First-principles data

| Compound | Symmetry | Method | Result | lab value |
|---|---|---|---|---|
| KNaPb2O3 | C2 | DFT-r2SCAN | density 6.40 g/cm³; cohesive energy 3.68 eV/atom | - |
| Ruddlesden-Popper Sr2TiO4 | I4/mmm | DFT-r2SCAN | density 5.01 g/cm³; energy above competing phases -11 meV/atom; cohesive energy 6.15 eV/atom | density 4.7 g/cm³ |